DFT (PBEsol) predicts that NbWAlC in P63mc has a lowest optical phonon at the zone centre (negative if imaginary) of 68.65 cm⁻¹, a resistivity from phonons at 300 K (in the basal plane) of 12.94 μΩ cm, a resistivity from phonons at 300 K (along c) of 41.38 μΩ cm, an electron-phonon coupling constant λ of 0.368 and an electrons' mean free path at 300 K of 7.896 nm. r2SCAN meta-GGA gives W5Ti3 in R32 a lowest optical phonon at the zone centre (negative if imaginary) of 90.88 cm⁻¹. DFT-LDA predicts that Zn2SSe in P3m1 has a lowest optical phonon at the zone centre (negative if imaginary) of 54.47 cm⁻¹. r2SCAN meta-GGA predicts that hcp Ag has a lowest optical phonon at the zone centre (negative if imaginary) of 68.24 cm⁻¹. GFN1-xTB (tight binding) predicts that B2NP in Amm2 has a lowest optical phonon at the zone centre (negative if imaginary) of 349.4 cm⁻¹. r2SCAN meta-GGA predicts that NiRhAl2 in P4/mmm has a lowest optical phonon at the zone centre (negative if imaginary) of 129.3 cm⁻¹. DFT (PBEsol) gives Mo2N in P42/mnm a lowest optical phonon at the zone centre (negative if imaginary) of -97.53 cm⁻¹. SevenNet-l3i5 (machine-learned potential) predicts that Hf2TiNbN4 in I-4m2 has a lowest optical phonon at the zone centre (negative if imaginary) of 112.6 cm⁻¹.